H vacancy in Cu(C4H4N2)(SCN) (space group P21) (site 2a at 0.38 0.57 0.39) was studied in r²SCAN+rVV10 with HSE06 band edges, where its ε(0/1-) − Ev equals 1.64 eV and its Ec − ε(0/1-) equals 0.87 eV.

Within PBE0, F replacing O complexed with a H interstitial (F_O–H_i) in baddeleyite-type HfO2 is found to have an ε(2+/0) − Ev of 4.15 eV and an ε(0/2-) − Ev of 5.92 eV.

Within PBE0, C replacing O complexed with Zr replacing Si (C_O–Zr_Si) in low quartz (SiO2) (remark: C_O–Zr_Si(+4) has rearranged away from the named sites; C_O–Zr_Si(+4) may not be converged; C_O–Zr_Si(+3) has rearranged away from the named sites; C_O–Zr_Si(+3) may not be converged; the host may rearrange around C_O–Zr_Si(+4); a lower state of C_O–Zr_Si(+4) may be missing) is found to have an ε(4+/3+) − Ev of 0.72 eV.

Within r²SCAN with HSE06 band edges, Zr replacing Bi (Zr_Bi) in AgBi4F13 (space group I-4) is found to have an ε(1+/0) − Ev of 4.12 eV and an Ec − ε(1+/0) of 1.54 eV.

Within r²SCAN with HSE06 band edges, Zr replacing Sc (Zr_Sc) in CaSc2TiO6 (space group R3) (site 3a at 0 0 0.22) (remark: further charges may be stable) is found to have an ε(1+/0) − Ev of 4.13 eV and an Ec − ε(1+/0) of 1.08 eV.

Within HSE06, a H interstitial (H_i) in beta-TeO3 is found to have an ε(1+/0) − Ev of 2.89 eV and an Ec − ε(1+/0) of 0.04 eV.

Within HSE06, interstitial Mg in Mg2Si (space group Fm-3m) (remark: further charges may be stable) is found to have an ε(2+/1+) − Ev of 0.52 eV, an Ec − ε(2+/1+) of 0.04 eV, an ε(1+/0) − Ev of 0.56 eV and an Ec − ε(1+/0) of 0.00 eV.

A Na monovacancy (V_Na) in Na3BP2 (space group P2_1/c) (site 4e at 0.22 0.03 0.39) was studied in r²SCAN with HSE06 band edges (remark: further charges may be stable), where its ε(0/1-) − Ev equals 0.49 eV and its Ec − ε(0/1-) equals 2.12 eV.

Interstitial H next to interstitial H in α-Al2O3 (space group R-3c) was studied in r2SCAN, where its ε(2+/0) − Ev equals 3.21 eV and its ε(0/2-) − Ev equals 6.33 eV.

F on O's site in hexagonal Y(OH)3 (space group P63/m) was studied in r²SCAN with HSE06 band edges, where its ε(1+/1-) − Ev equals 3.53 eV and its Ec − ε(1+/1-) equals 2.02 eV.

Within r2SCAN, O on P's site next to a vacancy of P in zinc-blende InP (space group F-43m) (remark: the host may rearrange around O_P–v_P(+2); at or just beyond a band edge in HSE06) is found to have an ε(4+/2+) − Ev of -0.37 eV.

C replacing O (C_O) in La3ONS2 (space group C2/m) was studied in DD-RSH-CAM (remark: further charges may be stable), where its ε(4+/2+) − Ev equals 2.17 eV, its Ec − ε(4+/2+) equals 1.24 eV, its ε(2+/1+) − Ev equals 2.62 eV, its Ec − ε(2+/1+) equals 0.80 eV, its ε(1+/2-) − Ev equals 2.75 eV and its Ec − ε(1+/2-) equals 0.66 eV.

Within DD-RSH-CAM, Sb replacing Ge (Sb_Ge) in CaGeO3 (space group P-1) (site 2i at 0.15 0.91 0.22) (remark: further charges may be stable) is found to have an ε(1+/1-) − Ev of 5.33 eV and an Ec − ε(1+/1-) of 1.94 eV.

Within r²SCAN with HSE06 band edges, a H interstitial (H_i) in Li3NbO4 (space group P2/c) (remark: further charges may be stable) is found to have an ε(1+/1-) − Ev of 4.59 eV and an Ec − ε(1+/1-) of 0.89 eV.

Within r²SCAN+rVV10 with HSE06 band edges, In replacing Zn (In_Zn) in ZnAl2Te4 (space group I-4) (remark: further charges may be stable) is found to have an ε(1+/1-) − Ev of 1.83 eV and an Ec − ε(1+/1-) of 0.61 eV.

Within HSE06, Se replacing P (Se_P) in InSiP3 (space group Pnma) (site 4c at 0.13 0.25 0.1) is found to have an ε(1+/0) − Ev of 0.49 eV and an Ec − ε(1+/0) of 0.01 eV.

Within DD-RSH-CAM, Li replacing Zn (Li_Zn) in ZnTe is found to have an ε(0/1-) − Ev of 0.07 eV and an Ec − ε(0/1-) of 2.73 eV. Experiment gives ZnTe (F-43m) a defect level above the valence band of 60.5 meV (for Li, acceptor) and a defect level above the valence band of 58 meV (for Li, acceptor, cation site).

Pr vacancy in PrBO3 (space group Pnma) was studied in r²SCAN with HSE06 band edges (remark: further charges may be stable; 4f levels left out), where its ε(2-/3-) − Ev equals 2.10 eV and its Ec − ε(2-/3-) equals 4.25 eV.

Interstitial S in BiCuS2 (space group Pnma) was studied in DD-RSH-CAM, where its ε(1+/0) − Ev equals 0.24 eV, its Ec − ε(1+/0) equals 1.23 eV, its ε(0/2-) − Ev equals 1.43 eV and its Ec − ε(0/2-) equals 0.04 eV.

Within r²SCAN with HSE06 band edges, interstitial Ba (Ba_i) in benitoite-type BaSi4O9 (remark: further charges may be stable) is found to have an ε(2+/1+) − Ev of 5.45 eV and an Ec − ε(2+/1+) of 0.74 eV.

Within HSE06, Sr on the In site (Sr_In) in Sr2InTaO6 (space group C2/m) is found to have an ε(1+/0) − Ev of 0.70 eV, an Ec − ε(1+/0) of 5.02 eV, an ε(0/1-) − Ev of 0.73 eV and an Ec − ε(0/1-) of 5.00 eV.

Gd replacing Cu (Gd_Cu) in chalcopyrite CuAlS2 was studied in HSE06 (remark: 4f levels left out), where its ε(2+/1+) − Ev equals 1.81 eV, its Ec − ε(2+/1+) equals 1.35 eV, its ε(1+/0) − Ev equals 1.88 eV, its Ec − ε(1+/0) equals 1.28 eV, its ε(0/1-) − Ev equals 2.82 eV and its Ec − ε(0/1-) equals 0.33 eV.

Cl replacing O complexed with a H interstitial (Cl_O–H_i) in cuprite (Cu2O) was studied in HSE06, where its ε(1-/2-) − Ev equals 1.92 eV and its Ec − ε(1-/2-) equals 0.11 eV.

An O monovacancy (V_O) in MgMoO4·H2O (space group P-1) (site 2i at 0.41 0.03 0.22) was studied in DD-RSH-CAM (remark: further charges may be stable), where its ε(2+/0) − Ev equals 4.76 eV and its Ec − ε(2+/0) equals 3.34 eV.

Co replacing W (Co_W) in 2H-WSe2 was studied in r²SCAN+rVV10 with HSE06 band edges, where its ε(1+/0) − Ev equals 0.11 eV, its Ec − ε(1+/0) equals 1.39 eV, its ε(0/1-) − Ev equals 0.76 eV, its Ec − ε(0/1-) equals 0.74 eV, its ε(1-/2-) − Ev equals 1.06 eV and its Ec − ε(1-/2-) equals 0.44 eV.

Cl replacing O (Cl_O) in Ba2ScO3F (space group I4mm) (site 2a at 0 0 0.48) was studied in r²SCAN with HSE06 band edges (remark: further charges may be stable), where its ε(1+/0) − Ev equals 4.80 eV.

F on O's site in Li8Nb2O9 (space group P-1) (site 2i at 0.02 0.36 0.86) was studied in r²SCAN with HSE06 band edges (remark: further charges may be stable), where its ε(1+/0) − Ev equals 3.96 eV.

Within DD-RSH-CAM, Li replacing Mg (Li_Mg) in CaMgSi (space group Pnma) is found to have an ε(0/1-) − Ev of 0.00 eV and an Ec − ε(0/1-) of 0.21 eV.

Within HSE06, a Sn monovacancy (V_Sn) in wurtzite-stannite Cu2ZnSnS4 (remark: further charges may be stable) is found to have an ε(1+/0) − Ev of 0.24 eV, an Ec − ε(1+/0) of 0.98 eV, an ε(0/1-) − Ev of 0.88 eV and an Ec − ε(0/1-) of 0.34 eV.

Within r²SCAN+rVV10 with HSE06 band edges, interstitial H in CsGaSe3 (space group P21/c) is found to have an ε(0/1-) − Ev of 1.11 eV and an Ec − ε(0/1-) of 1.62 eV.

Interstitial O (O_i) in Aurivillius-phase Bi2W2O9 (space group Pbcn) was studied in r²SCAN with HSE06 band edges (remark: further charges may be stable), where its ε(1+/0) − Ev equals 1.13 eV, its Ec − ε(1+/0) equals 2.44 eV, its ε(0/2-) − Ev equals 2.08 eV and its Ec − ε(0/2-) equals 1.49 eV.

Al on the Zn site (Al_Zn) in alpha-ZnAl2S4 was studied in r²SCAN with HSE06 band edges, where its ε(1+/0) − Ev equals 3.37 eV and its Ec − ε(1+/0) equals 0.06 eV.